Computed values

When rhombohedral AlAsIn5P7 (R3m) is calculated with DFT (r2SCAN), the unit cell volume (hexagonal axes) is 1029 Å³ and the number of formula units Z is 3.
When tetragonal O6PbSrTi2 (I4mm) is calculated with DFT (PBE), the unit cell volume is 257.1 Å³, the number of atoms in the cell is 20 and the volume per atom is 12.85 Å³.
When Sr2PdPt (R3m) is calculated with HSE12, the conventional cell volume (hexagonal axes, 12 atoms) is 410.2 Å³ and the volume per atom is 34.18 Å³.
We ran MACE-MPA-0 (machine-learned potential) on α-titanium sesquioxide and found that its cell volume V (hexagonal axes, 30 atoms) is 316.8 Å³ and its volume per atom is 10.56 Å³.
When orthorhombic Br2GeTe4Tl5 (Amm2) is calculated with r²SCAN+rVV10, the unit cell volume (Z = 2) is 864.2 Å³.
We ran DFT (PBEsol) on orthorhombic Ag3Cu2NiSb2 (Amm2) and found that its volume of the unit cell is 261.3 Å³ and its number of atoms in the cell is 16.
We ran MACE-MPA-0 (machine-learned potential) on Ta2AlC MAX phase (P63/mmc) and found that its volume of the unit cell is 115.0 Å³ and its number of atoms in the cell is 8.
We ran DFT (r2SCAN) on LuPt2Si2 (C2/m) and found that its volume of the conventional unit cell (Z = 2) is 169.6 Å³ and its volume per atom is 16.96 Å³.
We ran hybrid DFT (HSE06) on hexagonal Cl2ILi (P63/mmc) and found that its unit-cell volume is 221.5 Å³ and its number of atoms in the cell is 8.
We ran DFT (PBEsol) on tetragonal ordered Ta2.5Nb0.5IrNi2 (I4/mmm) and found that its unit cell volume (24 atoms) is 347.9 Å³ and its volume per atom is 14.50 Å³.
When triclinic CrMo15O48Y16 (P-1) is calculated with r²SCAN+U, the conventional cell volume (80 atoms) is 983.2 Å³.
We ran DFT (r2SCAN) on cubic Co2Cr3N (P4132) and found that its unit cell volume is 260.6 Å³ and its number of formula units Z is 4.
We ran r²SCAN+rVV10 on TiWAu (P-3m1) and found that its conventional cell volume is 96.63 Å³, its number of formula units Z is 2 and its volume per atom is 16.10 Å³.
We ran SevenNet-l3i5 (machine-learned potential) on tetragonal Al2BaLaO6 (P4/mmm) and found that its cell volume (Z = 1) is 117.7 Å³.
When triclinic ordered Sn0.5Si0.5O2 (P1) is calculated with MACE-MPA-0+D3(BJ) (machine-learned potential), the cell volume (12 atoms) is 223.9 Å³.
When monoclinic La2LuO6Y (Pm) is calculated with MACE-MPA-0 (machine-learned potential), the conventional cell volume is 149.3 Å³ and the number of atoms in the cell is 10.
When tetragonal AlSb2Tl (I-42d) is calculated with DFT (PBEsol), the cell volume V is 521.7 Å³ and the number of atoms in the cell is 16.
We ran HISS on BaMg2InGa (Fmm2) and found that its unit cell volume (Z = 4) is 559.0 Å³.
We ran PET-MAD-S 1.6 (machine-learned potential) on rhombohedral AlLaPt4Zn2 (R-3m) and found that its unit-cell volume (hexagonal axes, 24 atoms) is 415.5 Å³.
We ran DFT (r2SCAN) on rhombohedral Al7Fe35Ga2Si26 (R-3) and found that its volume of the conventional unit cell (hexagonal axes, 210 atoms) is 2190 Å³.
When orthorhombic Mo4N5Zr (Immm) is calculated with DFT-LDA, the volume of the conventional unit cell (20 atoms) is 203.7 Å³.
We ran DFT (r2SCAN) on tetragonal B8Ba4Br3Ga2NaO18 (P42nm) and found that its unit-cell volume (Z = 2) is 1037 Å³.
We ran DFT (r2SCAN) on tetragonal thallium tetrafluoroaluminate (TlAlF4) (P4/mmm) and found that its unit cell volume (Z = 1) is 83.94 Å³ and its volume per atom is 13.99 Å³.
We ran DFT (PBE) on epsilon-iron monosilicide and found that its unit cell volume (Z = 4) is 88.92 Å³ and its volume per atom is 11.12 Å³.
We ran DFT (r2SCAN) on tetragonal Ba2CdH6 (I4/mmm) and found that its cell volume is 267.1 Å³ and its number of atoms in the cell is 18.
We ran revPBE+D3 on cubic cesium hexaiodostannate(IV) (Cs2SnI6) (Fm-3m) and found that its unit cell volume is 1600 Å³ and its number of atoms in the cell is 36.
When Ca4Hf3TiO12 (R-3) is calculated with DFT (r2SCAN), the cell volume V (hexagonal axes) is 1577 Å³ and the number of atoms in the cell is 120.
We ran TM on Sn2GeSi5 (P-42m) and found that its volume of the conventional unit cell (8 atoms) is 187.3 Å³.
We ran MACE-MPA-0 (machine-learned potential) on monoclinic Fe5Ni2 (C2/m) and found that its cell volume (14 atoms) is 163.0 Å³.
When rhombohedral Al2Au2Li2Sr (R-3m) is calculated with hybrid DFT (HSE06), the conventional cell volume (hexagonal axes, Z = 3) is 446.3 Å³ and the volume per atom is 21.25 Å³.
We ran HISS on hexagonal Cu4Ga2Zr3 (P-62m) and found that its volume of the unit cell (9 atoms) is 145.1 Å³ and its volume per atom is 16.13 Å³.
When NaFe3Pd4 (Pmmm) is calculated with DFT (r2SCAN), the unit cell volume is 117.4 Å³ and the number of formula units Z is 1.